DFT-r2SCAN predicts that TaCuSi in Pnma, no. 62 has a plasma energy ħω_p of 2.16 eV, a root mean square (RMS) electron velocity on the Fermi surface of 5.38 ×10⁵ m/s, a ρλ of 58.7 ×10⁻¹⁶ Ω m², an ωp,min of 2.04 eV, a maximum plasma energy ħω_p of 2.34 eV and a product of resistivity and electron mean free path along the most favourable axis of 52.0 ×10⁻¹⁶ Ω m².
CHGNet 0.3.0 (machine-learned potential) predicts that B20 PtAl ((111) plane strained biaxially by -0.8%) has a strain energy Es of 0.795 meV per atom and an average in-plane normal stress (+ tensile, − compressive) of -1.119 GPa.
HSE06 with spin-orbit coupling where it matters, at 300 K predicts that Sr5Cd3Sb3F7 in P4/nmm, no. 129 (carriers: holes) has a valence-band DOS effective mass md* from HSE06 of 0.80 m0.
DFT-r2SCAN gives CaNi2B in P6222, no. 180 an occupation n_3d per Ni atom of 8.9, a centre of gravity of the occupied Ni 3d states with respect to the Fermi energy of -1.98 eV, an occupation n_2p per B atom of 2.8 and a centre of gravity of the occupied B 2p states with respect to the Fermi energy of -3.11 eV.
DFT-r2SCAN gives Zr2Zn2Sn in Cmmm a bulk modulus K of 113 GPa.
DFT-HSE06 gives a substitutional Zr impurity at the Sc site in a-Sc40O60 (averaged over sites) (remark: this method failed its lab check; a learned potential made the glass) an effective on-site correlation energy U at charge 0 of 0.29 eV.
DFT-r2SCAN predicts that BaFeIrP2 in I-4m2, no. 119 has a logarithmic volume derivative of the magnetic moment of 1.60 and a K of 79.5 GPa.
r2SCAN+rVV10 with HSE06 band edges gives As on Se's site in TlSbP2Se6 in P21 (site 2a at 0.15 0.41 0.52, in the growth that favours it most) a formation energy (EF = Eg/2) of 0.23 eV.
DFT-r2SCAN gives Sr3Si4 in P42/mnm, no. 136 a valence-band hole effective mass within the ab plane of 1.5 m0 and a hole effective mass along the c axis of 1.1 m0.
r2SCAN+U predicts that BaYCr2O8 in C2, no. 5 has an occupation n_5p per Ba atom of 5.9, a VBM-referenced center of mass of the occupied Ba 5p partial DOS of -12.48 eV, an occupation n_4d per Y atom of 1.1, a VBM-referenced center of mass of the occupied Y 4d partial DOS of -4.91 eV, an occupation n_3d per Cr atom of 3.9 and a VBM-referenced center of mass of the occupied Cr 3d partial DOS of -5.69 eV.
r2SCAN+rVV10 gives Zn3BeO4 in P-43m, no. 215 a cell volume per atom of 10.3 Å^3/atom.
r2SCAN+rVV10 gives CuW2O6 in Immm, no. 71 an E_f of -1.99 eV per atom.
r2SCAN+D3 gives Pd2ZrSn in Fm-3m, no. 225 a cell volume per atom of 17.6 Å^3/atom.
r2SCAN+rVV10 gives CsAuCmTe3 in Cmcm a dNN(Au–Te) of 2.74 Å, a Cm–Te nearest-neighbor distance of 3.08 Å and a dNN(Cs–Te) of 3.79 Å.
r2SCAN + spin-orbit coupling gives positive charge carriers (holes) in La2HfO5 in Pnma, no. 62 a Seebeck coefficient S at T = 600 K and doping concentration 1e+18 cm⁻³ of 788 μV/K, a Seebeck coefficient S at T = 600 K and doping concentration 1e+19 cm⁻³ of 590 μV/K, a Seebeck coefficient S at T = 600 K and doping concentration 1e+20 cm⁻³ of 391 μV/K and a Seebeck coefficient S at T = 600 K and doping concentration 1e+21 cm⁻³ of 194 μV/K.
r2SCAN+U predicts that BaMn(CO3)F2 in P63/m has a one-dimensional rms displacement of Ba atoms at 298 K of 0.101 Å, a one-dimensional rms displacement of Mn atoms at 298 K of 0.102 Å, a one-dimensional rms displacement of C atoms at 298 K of 0.091 Å, a one-dimensional rms displacement of O atoms at 298 K of 0.113 Å and a one-dimensional rms displacement of F atoms at 298 K of 0.129 Å.
DFT-r2SCAN gives Sr2UMgO6 in Fm-3m, no. 225 a minimum optical phonon frequency ω_min at the Γ point (imaginary modes negative) of -170.1 cm⁻¹.
DFT-r2SCAN predicts that Co2Si-type Pd2Sn has a bulk modulus K of 144 GPa.
SCAN+rVV10 predicts that pyrite-type SiN2 ((001) plane strained biaxially by +1.2%) has a calculated band gap of 5.60 eV.
r2SCAN+U gives LuCuO3 in Pnma, no. 62 a lattice thermal conductivity along the a axis at 300 K from the Boltzmann transport equation with r2SCAN+U of 5.01 W/m-K, a lattice contribution to the thermal conductivity along b at 300 K (Peierls–Boltzmann equation, r2SCAN with a Hubbard U correction) of 10.16 W/m-K, a lattice thermal conductivity along the c axis at 300 K (BTE, r2SCAN+U) of 6.19 W/m-K, a phonon thermal conductivity κph in the direction where it is highest, from the Boltzmann equation with r2SCAN+U at 300 K of 10.16 W/m-K, a r2SCAN+U BTE phonon MFP at 50% thermal conductivity accumulation at 300 K of 31.4 nm and a r2SCAN+U BTE mean phonon thermal conductivity at 300 K neglecting phonon-isotope scattering of 7.17 W/m-K.
r2SCAN with HSE06 band edges gives a HfZr/amorphous SiO2 gate stack (remark: a learned potential made the glass; doubtful) a barrier height ΦBp of 5.706 eV.
DFT-r2SCAN predicts that Pt5AgP in P4/mmm, no. 123 (remark: metallic, and in good metals electrons carry most of the heat) has an electron thermal conductivity at 300 K via the Wiedemann–Franz relation (PBEsol including spin–orbit interaction) of 27 W/m-K, a bulk modulus divided by modulus of rigidity of 3.88, a vl of 4.18 km s⁻¹, a transverse speed of sound of 1.83 km s⁻¹, a mean sound speed of 2.07 km s⁻¹, a Debye temperature θD of 247 K and a minimum phonon thermal conductivity of 0.70 W/m-K.
DFT-r2SCAN gives InNbF6 in R-3m a cell volume per atom of 17.3 Å^3/atom.
DFT-r2SCAN predicts that Mn3Pd2Ga in C2/m has a shear modulus G of 31 GPa and an elastic modulus (E) of 85 GPa.
r2SCAN+rVV10 gives C16H14ClNO3S in P1, no. 1 an elastic modulus c45 of -3.4 GPa, an elastic modulus c46 of 2.2 GPa and an elastic modulus c56 of -0.9 GPa.
r2SCAN+rVV10 gives K2NdPmS4 in P2/m, no. 10 an effective mass of holes in the b direction of 0.67 m0, an effective mass of holes in the a direction of 0.68 m0 and a hole effective mass perpendicular to the ab plane of 3.2 m0.
DFT-HSE06 gives Ga3AlN3Sb in Amm2, no. 38 a minimum optical phonon frequency ω_min at the Γ point (imaginary modes negative) of 62.43 cm⁻¹.
r2SCAN shifted to the HSE06 gap predicts that YHfSbO6 in P-31c, no. 163 has a lowest photon energy with direct absorption coefficient α_dir ≥ 1 μm⁻¹ of 5.73 eV, a calculated onset energy in excess of the band gap Eg of 0.24 eV, a lowest photon energy with direct absorption coefficient α_dir ≥ 10 μm⁻¹ of 6.08 eV, an α_direct at λ = 589 nm of 0.00 per μm and a theoretical maximum power conversion efficiency of a 0.5 μm thick solar cell from direct absorption of 0.0 %.
DFT-PBEsol gives Ga4SiO8 in C2/m, no. 12 ((001) plane strained biaxially by +4.5%) a minimum optical phonon frequency ω_min at the Γ point (imaginary modes negative) of 64.48 cm⁻¹, an average ε∞ of 3.965 and a static refractive index n(0) averaged over directions of 1.991.
DFT-r2SCAN gives HfIrGa in Pnma, no. 62 a calculated band gap of 0.00 eV.
G0W0 from r2SCAN (with r2SCAN's spin-orbit coupling added) predicts that MgGeP2 in I-42d has a lowest direct bandgap relative to the fundamental bandgap (one-shot GW with spin-orbit interaction) of 0.00 eV.
r2SCAN+rVV10 gives (C10H10N2)(C4O4) in P-1, no. 2 a ⟨V_Bader⟩(C) of 9.5 Å^3, a ⟨V_Bader⟩(H) of 4.3 Å^3, a ⟨V_Bader⟩(O) of 17.0 Å^3 and a ⟨V_Bader⟩(N) of 13.1 Å^3.